Computed values

When cubic PbTiO3(100)/TiO2(112) (I4_1/amd) is calculated with r2SCAN+rVV10, the work of separation is 0.944 J/m², the shortest distance across is 2.12 Å and the interface dipole is 0.545 eV. When trigonal Ta2C(01-11)/orthorhombic As2SO6(001) is calculated with r2SCAN+rVV10 (remark: this method failed a lab check: work of separation), the work of separation is 1.31 J/m². When hexagonal Ti(10-11)/cubic ErMg(110) is calculated with r2SCAN+rVV10, the work of separation is 2.87 J/m², the shortest distance across is 2.90 Å and the contact potential is 0.113 eV. When orthorhombic AlInN2(010) [wurtzite (10-10)]/orthorhombic BaCu2Se2(100) is calculated with r2SCAN+rVV10, the work of separation is 1.87 J/m², the shortest distance across is 1.85 Å and the interface dipole is -0.422 eV. When hexagonal Tl(10-10)/tetragonal Bi2O2Se(112) is calculated with r2SCAN+rVV10 (remark: this method failed a lab check: work of separation), the work of separation is 0.771 J/m². We ran r2SCAN+rVV10 on P63/mmc TiSe(10-10) on F-43m YPtSb(110) (remark: this method failed a lab check: work of separation) and found that its work of separation is 1.44 J/m². When TaN(10-10) (P-62m)/hexagonal Sc5Si3(10-10) is calculated with r2SCAN+rVV10, the work of separation is 3.86 J/m², the shortest distance across is 2.10 Å and the contact potential is 0.68 eV. When orthorhombic CaZrO3(010)/cubic GeTe(110) is calculated with r2SCAN+rVV10, the work of separation is 0.680 J/m², the shortest distance across is 1.88 Å and the interface dipole is -1.23 eV. When I-42m Cu2HgGeS4(001) on R-3m LaCuO2(01-12) is calculated with r2SCAN+rVV10, the work of separation is 0.60 J/m², the shortest distance across is 1.95 Å and the interface dipole is 0.70 eV. We ran r2SCAN+rVV10 on orthorhombic SnS(100)/rhombohedral Bi2Te3(0001) and found that its work of separation is 0.34 J/m² and its shortest distance across is 3.66 Å. When cubic Ti3InN(100)/cubic TbHg(100) is calculated with r2SCAN+rVV10, the work of separation is 2.58 J/m², the shortest distance across is 2.41 Å and the contact potential is 0.203 eV. We ran r2SCAN+rVV10 on cubic Ba3SnO(110)/rhombohedral BaTiO3(11-20) (remark: this method failed a lab check: work of separation) and found that its work of separation is 0.76 J/m².